Computed values

Within r2SCAN+rVV10, C12H24N3O12Tb (R3) is found to have a stiffness matrix element C15 of -1.0 GPa.
Rb2P3 (Fmmm) was studied in r2SCAN+rVV10, where its stiffness matrix element C11 equals 32.4 GPa, its stiffness matrix element C12 equals 17.7 GPa, its stiffness matrix element C13 equals 9.4 GPa, its stiffness matrix element C22 equals 37.4 GPa, its stiffness matrix element C23 equals 11.3 GPa and its stiffness matrix element C33 equals 30.9 GPa.
Cs3LaAc2S6 (C2/m) was studied in r2SCAN+rVV10, where its stiffness matrix element C44 equals 21.2 GPa, its stiffness matrix element C55 equals 21.2 GPa, its stiffness matrix element C66 equals 24.7 GPa, its stiffness matrix element C15 equals -8.4 GPa, its stiffness matrix element C25 equals 8.4 GPa and its stiffness matrix element C35 equals 0.0 GPa.
Mg8Rh2Cu (C2/m) was studied in DFT-r2SCAN, where its stiffness matrix element C11 equals 102 GPa, its stiffness matrix element C12 equals 41.6 GPa, its stiffness matrix element C13 equals 36.9 GPa, its stiffness matrix element C22 equals 108 GPa, its stiffness matrix element C23 equals 48.5 GPa and its stiffness matrix element C33 equals 113 GPa.
Ca3MgP (P21/m) was studied in r2SCAN+rVV10, where its stiffness matrix element C11 equals 69.9 GPa, its stiffness matrix element C12 equals 18.9 GPa, its stiffness matrix element C13 equals 18.2 GPa, its stiffness matrix element C22 equals 49.9 GPa, its stiffness matrix element C23 equals 22.7 GPa and its stiffness matrix element C33 equals 52.5 GPa.
K2Ce(PO4)2 (I41/amd) was studied in DFT-r2SCAN, where its stiffness matrix element C11 equals 145 GPa, its stiffness matrix element C12 equals 47.3 GPa, its stiffness matrix element C13 equals 48.4 GPa, its stiffness matrix element C33 equals 99.6 GPa, its stiffness matrix element C44 equals 13.4 GPa and its stiffness matrix element C66 equals 19.7 GPa.
Within r2SCAN+rVV10, C14H26Cu2N4O10 (P-1) is found to have a stiffness matrix element C24 of 5.4 GPa, a stiffness matrix element C25 of -0.7 GPa, a stiffness matrix element C26 of 2.6 GPa, a stiffness matrix element C34 of 16.3 GPa, a stiffness matrix element C35 of 7.3 GPa and a stiffness matrix element C36 of -5.8 GPa.
Within r2SCAN+rVV10, TaNb2WSe8 (Imm2) is found to have a stiffness matrix element C11 of 168 GPa, a stiffness matrix element C12 of 13.4 GPa, a stiffness matrix element C13 of 46.5 GPa, a stiffness matrix element C22 of 41.8 GPa, a stiffness matrix element C23 of 15.3 GPa and a stiffness matrix element C33 of 164 GPa.
Ba2Bi2O2S3 (C2/m) was studied in r2SCAN+rVV10, where its stiffness matrix element C11 equals 76.8 GPa, its stiffness matrix element C12 equals 41.1 GPa, its stiffness matrix element C13 equals 29.1 GPa, its stiffness matrix element C22 equals 105 GPa, its stiffness matrix element C23 equals 22.8 GPa and its stiffness matrix element C33 equals 82.4 GPa.
Within r2SCAN+rVV10, C18H22N4O4 (P-1) is found to have a stiffness matrix element C45 of -5.8 GPa, a stiffness matrix element C46 of -17.4 GPa and a stiffness matrix element C56 of 12.7 GPa.
Within DFT-r2SCAN, Mn2Si (Pnma) is found to have a stiffness matrix element C44 of 94.1 GPa, a stiffness matrix element C55 of 42.6 GPa and a stiffness matrix element C66 of 127 GPa.
K3Sc(PO4)2 (P-3) was studied in DFT-r2SCAN, where its stiffness matrix element C15 equals 7.5 GPa.